Simulation summary

Compound; Space group; System; Theory; Remark; Result; expt.
Ni4Co3V9B18N18Cl32; P3m1; -; HSE06; -; theoretical electronic band gap 2.29 eV; -
hexagonal BiCu₃O₄; P6₃/mmc, No. 194; -; rev-vdW-DF2; -; heat of formation -0.64 eV per atom; -
orthorhombic beryllium silicon nitride; -; (001) in-plane biaxial strain of -0.8%; GW (G0W0 from r2SCAN); -; theoretical direct band gap 7.120 eV; -
rhombohedral Cd₃Ag₆Sb₄Se₉S₃; R3, No. 146; -; r2SCAN; -; "calculated density 5.49 g/cc; decomposition energy (negative if stable) 24 meV atom⁻¹; E_coh 2.83 eV per atom"; -
tetragonal AgPd₅Mg₄; P4/mmm, No. 123; -; r2SCAN; -; "Bader volume averaged over Mg sites 5.5 Å^3; Bader volume averaged over Pd sites 23.8 Å^3; Bader volume averaged over Ag sites 16.6 Å^3"; -
half-Heusler CoVGe; -; -; r2SCAN; -; "calculated density 7.41 g/cc; E_coh 4.80 eV per atom"; -
Al(111) on LiCl(001) (rock salt type); -; -; r2SCAN+rVV10; -; interlayer distance at the interface 3.52 angstrom; -
orthorhombic LiZn(CO₃)(OH); Pmn2₁, No. 31; -; r2SCAN; -; bulk modulus B 61 GPa; -
scheelite-type BaMoO4; I41/a; at 300 K; r2SCAN; -; "phonon frequency at which cumulative κ_lat reaches 50% of the total 50 cm-1; phonon frequency at which cumulative κ_lat reaches 90% of the total 147 cm-1"; -
Sr3LaIr8; R3m; -; r2SCAN; -; heat of formation -0.45 eV per atom; -
tetragonal PdBa₂F₆; I4/mmm, No. 139; -; r2SCAN; doubtful: a missing or small moment may come from starting with too little spin, or none; heat of formation -3.23 eV per atom; -
chalcopyrite LiInTe2; I-42d; -; DD-RSH-CAM with spin-orbit coupling; -; theoretical electronic band gap 2.44 eV; band gap 1.46 eV (chalcopyrite)
tetragonal SnAg₂BeTe₄; I4̄2m, No. 121; -; r2SCAN+D3(BJ)-ATM; -; average volume per atom 29.9 Å3/atom; -
Te-Ge-In-As glass (29 at.% Ge, 19 at.% In and 10 at.% As, balance Te); -; -; r2SCAN; a learned potential made the glass; static dielectric constant ε_0 31.510; -
monoclinic InY₂K₃S₆; C2/m, No. 12; -; r2SCAN+rVV10; -; "conduction-band density-of-states effective mass 2.2 m0; effective density of states in the conduction band at 300 K 8.3e+19 cm⁻³; energy separation to the next conduction band 0.90 eV; effective mass of holes 1.5 m0; density-of-states mass m_d* for holes 2.4 m0; N_v at 300 K 9.2e+19 cm⁻³"; -
Sr2Ni3GaGe4; P-4m2; -; r2SCAN; -; g(E_F) 0.42 per eV per atom; -